First-principles data

DFT (r2SCAN) predicts that Cu2CrO5 in I41/a has a unit cell volume of 364.8 Å³ and a number of atoms in the cell of 32.
DFT (LDA) predicts that Ta3Hf2N5 in Amm2 has a unit cell volume (20 atoms) of 215.9 Å³.